Simulation summary

* USm$_{2}$Sr$_{3}$N$_{6}$ [C2/m]: r²SCAN shifted to the HSE06 gap refractive index at long wavelengths 2.62, electronic permittivity 6.88, refractive index at 589 nm 3.04, birefringence at long wavelengths 0.119, birefringence at 589 nm 0.226, onset of direct absorption at 1 per μm 2.22 eV
* MoF5 [C2/c]: r²SCAN+U+rVV10 shifted to the HSE06 gap refractive index at long wavelengths 1.73, electronic permittivity 3.01, refractive index at 589 nm 1.80, birefringence at long wavelengths 0.166, birefringence at 589 nm 0.088, onset of direct absorption at 1 per μm 2.03 eV
* PaSrK$_{2}$S$_{4}$ [P2/m]: r²SCAN+rVV10 shifted to the HSE06 gap refractive index at long wavelengths 2.04, electronic permittivity 4.16, refractive index at 589 nm 2.17, birefringence at long wavelengths 0.111, birefringence at 589 nm 0.219, onset of direct absorption at 1 per μm 2.16 eV
* MnRbHP$_{3}$O$_{10}$ [C2/c]: r²SCAN+U shifted to the HSE06 gap refractive index at long wavelengths 1.61, electronic permittivity 2.59, refractive index at 589 nm 1.64, birefringence at long wavelengths 0.100, birefringence at 589 nm 0.132, onset of direct absorption at 1 per μm 3.03 eV
* MnPbK$_{2}$I$_{6}$ [R$\bar{3}$]: r²SCAN+U+rVV10 shifted to the HSE06 gap refractive index at long wavelengths 2.13, electronic permittivity 4.54, refractive index at 589 nm 2.27, birefringence at long wavelengths 0.028, birefringence at 589 nm 0.030, Abbe number 10
* C$_{12}$H$_{12}$Cu$_{2}$O$_{4}$S$_{4}$ [P2$_{1}$/c]: r²SCAN+rVV10 shifted to the HSE06 gap refractive index at long wavelengths 1.86, electronic permittivity 3.46, refractive index at 589 nm 1.92, birefringence at long wavelengths 0.123, birefringence at 589 nm 0.152, Abbe number 18
* CaRe$_{3}$(OH)$_{3}$S$_{4}$·3H$_{2}$O [P$\bar{3}$]: r²SCAN+rVV10 shifted to the HSE06 gap refractive index at long wavelengths 2.39, electronic permittivity 5.70, refractive index at 589 nm 2.52, birefringence at long wavelengths 0.039, birefringence at 589 nm 0.053, Abbe number 13
* ZrHfSeS$_{5}$ [Pm]: r²SCAN+rVV10 shifted to the HSE06 gap refractive index at long wavelengths 2.79, electronic permittivity 7.80, refractive index at 589 nm 3.11, birefringence at long wavelengths 0.386, birefringence at 589 nm 0.552, onset of direct absorption at 1 per μm 2.18 eV
* CaUTaO6 [P-31c]: r²SCAN+U shifted to the HSE06 gap refractive index at long wavelengths 2.00, electronic permittivity 4.01, refractive index at 589 nm 2.05, birefringence at long wavelengths 0.211, birefringence at 589 nm 0.231, Abbe number 32
* Tl2MnF5 [P4/mmm]: r²SCAN+U shifted to the HSE06 gap refractive index at long wavelengths 1.68, electronic permittivity 2.82, refractive index at 589 nm 1.70, birefringence at long wavelengths 0.037, birefringence at 589 nm 0.040, Abbe number 41
* RhCoCsCl$_{6}$ [C2]: r²SCAN+U+rVV10 shifted to the HSE06 gap refractive index at long wavelengths 1.83, electronic permittivity 3.35, refractive index at 589 nm 1.88, birefringence at long wavelengths 0.040, birefringence at 589 nm 0.053, Abbe number 20
* C15H11Cl2NO4 [P-1]: r²SCAN+rVV10 shifted to the HSE06 gap refractive index at long wavelengths 1.78, electronic permittivity 3.18, refractive index at 589 nm 1.84, birefringence at long wavelengths 0.259, birefringence at 589 nm 0.299, Abbe number 19
* C$_{9}$H$_{6}$BrClS [P2$_{1}$/c]: r²SCAN+rVV10 shifted to the HSE06 gap refractive index at long wavelengths 1.93, electronic permittivity 3.71, refractive index at 589 nm 2.00, birefringence at long wavelengths 0.254, birefringence at 589 nm 0.302, Abbe number 16
* PaNaRb$_{2}$S$_{4}$ [P2/m]: r²SCAN+rVV10 shifted to the HSE06 gap refractive index at long wavelengths 2.12, electronic permittivity 4.51, refractive index at 589 nm 2.24, birefringence at long wavelengths 0.204, birefringence at 589 nm 0.253, Abbe number 11
* AgK$_{3}$Se$_{2}$ [R$\bar{3}$c]: r²SCAN+rVV10 shifted to the HSE06 gap refractive index at long wavelengths 1.94, electronic permittivity 3.75, refractive index at 589 nm 2.04, birefringence at long wavelengths 0.248, birefringence at 589 nm 0.301, Abbe number 12
* Cs3Ac3PuO8 [R-3m]: r²SCAN shifted to the HSE06 gap refractive index at long wavelengths 1.80, electronic permittivity 3.26, refractive index at 589 nm 1.83, birefringence at long wavelengths 0.085, birefringence at 589 nm 0.094, Abbe number 39